Computed values

r²SCAN+rVV10 predicts that NaBaPo3 (#63) has a crystallographic density Dx of 6.42 g/cm³, an E_hull (compound itself excluded from the hull) of 92 meV/atom, a cohesive energy of the solid of 3.10 eV/atom and a density of states at the Fermi level of 0.32 per eV per atom.

As measured, GaSe (hexagonal, layered) has a density of 5.03 g/cm³. r²SCAN+rVV10 gives GaSe (#164) a crystallographic density Dx of 5.02 g/cm³, an E_hull (compound itself excluded from the hull) of 6 meV/atom and a cohesive energy of the solid of 3.54 eV/atom.

r²SCAN predicts that SrAlSn (#186) has a crystallographic density Dx of 4.38 g/cm³, an E_hull (compound itself excluded from the hull) of 34 meV/atom, a cohesive energy of the solid of 3.38 eV/atom and a density of states at the Fermi level of 0.39 per eV per atom.

r²SCAN predicts that K2MgBr4 (#139) has a crystallographic density Dx of 3.08 g/cm³, an E_hull (compound itself excluded from the hull) of 29 meV/atom and a cohesive energy of the solid of 3.10 eV/atom.